First-principles data

Formula	Space group	Method	B0 [GPa]
NiPt3Si4	P21/m	PBEsol	195
CaMoO3	Pnma	r²SCAN+U+rVV10	183